DFT results

According to r²SCAN, CdAlBiTe (R3m, rhombohedral) has a total spin moment per formula unit of 0.00 μB.
According to r²SCAN+rVV10, KMgHfF7 (Cmcm, orthorhombic) has a total magnetization of 0.00 μB per formula unit.
At the B3LYP level, monoclinic CuF2 (remark: in its own antiferromagnetic order) shows a magnetic moment of 0.00 μB/formula unit.
At the r²SCAN level, IrIn4 (Im-3m, cubic) shows a total magnetic moment per formula unit of 0.00 μB.
At the PBEsol level, RuMnO4 (Pmmm, orthorhombic) shows a magnetic moment per formula unit of 0.06 μB.
According to rVV10, VSe2 (R3m, rhombohedral) (remark: other calculations of this phase find no net moment) has a magnetic moment of 0.93 μB/formula unit.
According to r²SCAN+rVV10, LaAu4 (I4/mmm) has a magnetic moment of 0.00 μB/formula unit.
According to r²SCAN+rVV10, CuZnGaSe3 (C2221, orthorhombic) has a total spin moment of 0.00 μB/formula unit.